HSEsol gives Ti2RuNi2Si5 in I4mm (ordered, space group I4mm, 69% unlike pairs) (remark: doubtful: it includes the strain energy of another functional's geometry) a configurational energy (P4/mmm ordering taken as zero) of 10.40 meV per atom.
r2SCAN shifted to the HSE06 gap predicts that SrCaRu2O8 in P-3m1 has a calculated blueshift of the absorption onset from the bandgap of 0.11 eV, a photon energy at which the direct absorption coefficient reaches 10 μm⁻¹ of 2.78 eV, a direct contribution to the absorption coefficient at 589 nm of 0.00 per μm and an ideal PCE at 0.5 μm absorber thickness (direct transitions only) of 9.4 %.
r2SCAN+U predicts that LaCrSbO6 in Cc has an average volume per atom of 13.3 Å³/atom.
r2SCAN+U gives CuTaO3 in C2/m a net magnetization of 0.00 μB/atom.
r2SCAN with HSE06 band edges predicts that a NbPt2 contact to 6H-SiC (000-1) (remark: this method failed its lab check) has an n-SBH of 0.86 eV and a p-SBH of 2.05 eV.
vdW-DF-cx predicts that NbPt in Pm-3m (remark: doubtful: it includes the strain energy of another functional's geometry) has a formation energy of -0.28 eV atom⁻¹.
r2SCAN+U predicts that Sr4ScV3O12 in I4/mmm has an elastic modulus c11 of 335 GPa, an elastic modulus c12 of 103 GPa, an elastic modulus c13 of 103 GPa, an elastic modulus c33 of 307 GPa, an elastic modulus c44 of 107 GPa and an elastic modulus c66 of 109 GPa.
DFT (r2SCAN) gives CaAu2 in P6/mmm an abs. cross section per particle volume (small sphere in water, 400–700 nm) of 25 μm²/μm³ and an abs. cross section per particle volume (small sphere in water, 700–1350 nm) of 13 μm²/μm³.
r2SCAN+rVV10 gives amorphous Si86N14 at 2.564 g/cm³ (remark: a learned potential made the glass; this method failed its lab check; its conductivities tend to be low) a kAF (T = 100 K) of 0.454 W/m-K, a kAF (T = 150 K) of 0.612 W/m-K, a kAF (T = 200 K) of 0.705 W/m-K, a kAF (T = 250 K) of 0.762 W/m-K, a kAF (T = 400 K) of 0.837 W/m-K and a kAF (T = 500 K) of 0.857 W/m-K.
DFT (r2SCAN) gives Zr4PN2S in P-6m2 an interband imaginary permittivity ε″ at 3 eV of 13 and an interband imaginary permittivity ε″ at 5 eV of 7.1.
r2SCAN+rVV10 with HSE06 band edges gives a Pd-site vacancy in PdSeO3 (palladium selenite) in C2/m (host decomposition products as atomic reservoirs) a defect formation energy of the +1 charge state for EF at the valence band edge of 3.83 eV, a defect formation energy of the 0 charge state for EF at the valence band edge of 3.51 eV, a defect formation energy of the -1 charge state for EF at the valence band edge of 3.94 eV and a defect formation energy of the -2 charge state for EF at the valence band edge of 4.50 eV.
r2SCAN+rVV10 shifted to the HSE06 gap predicts that K2Bi2US6 in C2/m has a calculated blueshift of the absorption onset from the bandgap of 0.56 eV, a photon energy at which the direct absorption coefficient reaches 10 μm⁻¹ of 4.44 eV, a direct contribution to the absorption coefficient at 589 nm of 0.00 per μm and an ideal PCE at 0.5 μm absorber thickness (direct transitions only) of 3.3 %.
DFT (r2SCAN) predicts that Hf2RuPdSb2 in I-42d (at a temperature of 300 K) has a frequency below which phonons contribute 50% of κL of 58 cm⁻¹ and a frequency below which phonons contribute 90% of κL of 126 cm⁻¹.
DFT (r2SCAN) gives HfZr on top of HfO2 (remark: a learned potential made the glass; this method failed a lab check: effective work function on HfO₂) an EWF of 3.52 eV.
DFT (r2SCAN) gives Y3PtAl3Sn2 in P-62m a Drude plasma frequency of 3.24 eV, a Fermi velocity vF (rms) of 4.50 ×10⁵ m/s, a ρ·λ of 23.2 ×10⁻¹⁶ Ω m², a minimum plasma frequency of 2.72 eV, a highest plasma frequency ωp in any direction of 3.48 eV and a ρ × λ (best axis) of 20.2 ×10⁻¹⁶ Ω m².
DFT (r2SCAN) gives BaPd in Cmcm an average on-site force constant of Ba of 48 N/m and an average on-site force constant of Pd of 36 N/m.